| compound | symmetry | system | functional | remark | result | experiment |
|---|---|---|---|---|---|---|
| Sc2MnRu2Sn | P-3m1 | - | v2-sregTM | - | electronic DOS in a window of about ±0.2 eV centered on the Fermi energy 0.343 states/eV per atom; spin polarization near the Fermi level -39.57 %; highest spin moment of any atom 3.168 μB | - |
| Ga4N2AsSb | Pmm2 | - | r2SCAN+rVV10 | - | electronic DOS in a window of about ±0.2 eV centered on the Fermi energy 0.184 states/eV per atom | - |
| AgAl4 | R-3m | - | optPBE-vdW | - | electronic DOS in a window of about ±0.2 eV centered on the Fermi energy 0.366 states/eV per atom | - |
| Mg2GaSi | Amm2 | -1.5% uniaxial strain along [100] | LDA | - | electronic DOS in a window of about ±0.2 eV centered on the Fermi energy 0.222 states/eV per atom; average Fermi velocity 8.343 10⁵ m/s; energy relative to the unstrained structure 1.676 meV/atom; axial stress under uniaxial loading (tensile positive) -1.940 GPa | - |
| ZrAuZn4 | P6/mmm | -0.8% biaxial strain in the (11-20) plane | HSE06 | - | electronic DOS in a window of about ±0.2 eV centered on the Fermi energy 0.354 states/eV per atom; energy relative to the unstrained structure 1.406 meV/atom; average in-plane stress (tensile positive) -1.776 GPa | - |
| Zr2V2C3N | R-3m | - | TPSS | - | electronic DOS in a window of about ±0.2 eV centered on the Fermi energy 0.547 states/eV per atom | - |
| TiNbCN | P-3m1 | - | AM05 | - | electronic DOS in a window of about ±0.2 eV centered on the Fermi energy 0.378 states/eV per atom | - |
| V2Ru3Zn | P4/mmm | -2.4% uniaxial strain along [001] | HSE12 | doubtful: the k-mesh, or the interpolation on it, may be too coarse | electronic DOS in a window of about ±0.2 eV centered on the Fermi energy 0.262 states/eV per atom | - |
| Ni2AgGa2 | P-3m1 | - | HSE06 | - | electronic DOS in a window of about ±0.2 eV centered on the Fermi energy 0.315 states/eV per atom | - |
| Hf3Ru4Zn | R-3m | - | HSE06 | - | electronic DOS in a window of about ±0.2 eV centered on the Fermi energy 0.379 states/eV per atom | - |
| NiAu4Zn3 | P4/mmm | (1 1 0) face, 6.6 Å film | PBEsol | doubtful | electronic DOS in a window of about ±0.2 eV centered on the Fermi energy 0.558 states/eV per atom | - |
| Ru3Pt2NiAl2 | P4/mmm | - | vdW-DF2 | - | electronic DOS in a window of about ±0.2 eV centered on the Fermi energy 0.938 states/eV per atom | - |
| Cu3GaTe4 | I-42m | - | r2SCAN | - | electronic DOS in a window of about ±0.2 eV centered on the Fermi energy 0.601 states/eV per atom; shear modulus (VRH average) 14.70 GPa; E_Hill 40.68 GPa; C11 68.73 GPa; C12 53.11 GPa; C13 52.69 GPa | - |
| Sr2PtCd3Ga4 | P-4m2 | on the lattice of Sr2PtZn3Ga4 | HSE06 | - | electronic DOS in a window of about ±0.2 eV centered on the Fermi energy 0.342 states/eV per atom | - |
| TiIrRhCu | Pmmm | - | r2SCAN+D3(BJ) | - | electronic DOS in a window of about ±0.2 eV centered on the Fermi energy 0.831 states/eV per atom; average Fermi velocity 2.967 10⁵ m/s; unscreened plasma energy averaged over polarisation directions 4.357 eV; direction-averaged ρλ 9.061 10⁻¹⁶ Ω m² | - |
| AuSnBi | P3m1 | (11-20) face, 8.4 Å film | PBEsol | - | electronic DOS in a window of about ±0.2 eV centered on the Fermi energy 0.599 states/eV per atom | - |
| PdSn | P6/mmm | on the lattice of AgSn | LDA | doubtful | electronic DOS in a window of about ±0.2 eV centered on the Fermi energy 0.669 states/eV per atom | - |
| Hf4BN3 | Pm-3m | - | HSE06 | - | electronic DOS in a window of about ±0.2 eV centered on the Fermi energy 0.210 states/eV per atom | - |
| HfTi2S5Se | P3m1 | - | LDA | - | electronic DOS in a window of about ±0.2 eV centered on the Fermi energy 0.176 states/eV per atom | - |
| chromium(II) sulfide (CrS) | P63/mmc | - | r2SCAN+rVV10 | not the ground state | electronic DOS in a window of about ±0.2 eV centered on the Fermi energy 0.420 states/eV per atom; spin polarization near the Fermi level 70.56 %; highest spin moment of any atom 3.814 μB | CrS (monoclinic, C2/c): ordered moment = 3.4 μB (for Cr, neutron diffraction) |
| Ti2WGe2 | P4/mbm | - | optB88-vdW | - | electronic DOS in a window of about ±0.2 eV centered on the Fermi energy 0.419 states/eV per atom | - |
| HfGeTe | P4/nmm | (1 0 0) face, 5.8 Å film | PBEsol | - | electronic DOS in a window of about ±0.2 eV centered on the Fermi energy 0.758 states/eV per atom | - |
| Pt2Sn3 | P21/m | -1.5% biaxial strain in the (010) plane | PBEsol | - | electronic DOS in a window of about ±0.2 eV centered on the Fermi energy 0.340 states/eV per atom; energy relative to the unstrained structure 2.421 meV/atom; average in-plane stress (tensile positive) -1.082 GPa | - |
| FeSnAl | I4mm | - | LDA | - | electronic DOS in a window of about ±0.2 eV centered on the Fermi energy 0.376 states/eV per atom; average Fermi velocity 3.594 10⁵ m/s; spin polarization near the Fermi level 2.65 %; highest spin moment of any atom 1.039 μB; MAE per atom (> 0 for easy axis) 0.020 meV/atom; K_MCA (> 0 for an easy axis) 0.217 MJ/m³ | - |
| Mg4PdZn2 | R-3m | - | WC | - | electronic DOS in a window of about ±0.2 eV centered on the Fermi energy 0.310 states/eV per atom | - |
| Sn2Cd2S3Te | P4mm | - | r2SCAN | - | electronic DOS in a window of about ±0.2 eV centered on the Fermi energy 0.064 states/eV per atom | - |
| WV2Ge2Si4 | C2/m | - | MS-B86bl | - | electronic DOS in a window of about ±0.2 eV centered on the Fermi energy 0.356 states/eV per atom | - |
| TiZnCd2 | P4/mmm | - | HSE03 | doubtful: a missing or small moment may come from starting with too little spin, or none | electronic DOS in a window of about ±0.2 eV centered on the Fermi energy 0.783 states/eV per atom; average Fermi velocity 3.808 10⁵ m/s | - |
| L12 TiPd3 | Pm-3m | -3% uniaxial strain along [111] | LAK | doubtful: the average over energy may be far from the value at the Fermi level itself, and can even change the other way | electronic DOS in a window of about ±0.2 eV centered on the Fermi energy 0.611 states/eV per atom; average Fermi velocity 2.131 10⁵ m/s | - |
| Au5GaSb | P4/mmm | - | vdW-DF2 | - | electronic DOS in a window of about ±0.2 eV centered on the Fermi energy 0.314 states/eV per atom | - |
| CaLa2Ir | R3m | at 2 GPa | r2SCAN | - | electronic DOS in a window of about ±0.2 eV centered on the Fermi energy 1.029 states/eV per atom; average Fermi velocity 3.127 10⁵ m/s | - |
| CaRu2S4O2 | C2 | - | PBEsol | - | electronic DOS in a window of about ±0.2 eV centered on the Fermi energy 0.623 states/eV per atom | - |